DFT results

Al2 As4 Ba3 in #62, at 300 K / r2SCAN+rVV10 / median MFP of heat-carrying phonons: 38 nm / median speed of heat-carrying phonons: 2.1 km s⁻¹ / τ$_{median}$ of heat-conducting phonons: 15 ps
Cu2 Mg1 S2 Se2 Si1 in #42, at 600 K / r²SCAN / median MFP of heat-carrying phonons: 51 nm / median speed of heat-carrying phonons: 2.5 km s⁻¹ / τ$_{median}$ of heat-conducting phonons: 18 ps
BaMg2P2 in P-3m1, at 600 K / r2SCAN+rVV10 / median MFP of heat-carrying phonons: 24 nm / median speed of heat-carrying phonons: 3.0 km s⁻¹ / τ$_{median}$ of heat-conducting phonons: 8.3 ps
Al1 Ir1 La1 O6 in #163, at 300 K / r²SCAN / median MFP of heat-carrying phonons: 18 nm / median speed of heat-carrying phonons: 2.7 km s⁻¹ / τ$_{median}$ of heat-conducting phonons: 7.4 ps
PbTa4O11 in R32, at 300 K / r²SCAN / median MFP of heat-carrying phonons: 4.9 nm / median speed of heat-carrying phonons: 2.4 km s⁻¹ / τ$_{median}$ of heat-conducting phonons: 2.2 ps
hexagonal Y$_2$O$_3$ in #164, at 600 K / r²SCAN / median MFP of heat-carrying phonons: 4.0 nm / median speed of heat-carrying phonons: 3.8 km s⁻¹ / τ$_{median}$ of heat-conducting phonons: 1.2 ps
Ca1 O4 Sc2 in #227, at 600 K / r²SCAN / median MFP of heat-carrying phonons: 27 nm / median speed of heat-carrying phonons: 4.1 km s⁻¹ / τ$_{median}$ of heat-conducting phonons: 4.7 ps
α-NbO$_2$ in #88, at 600 K / r²SCAN / median MFP of heat-carrying phonons: 11 nm / median speed of heat-carrying phonons: 3.5 km s⁻¹ / τ$_{median}$ of heat-conducting phonons: 3.2 ps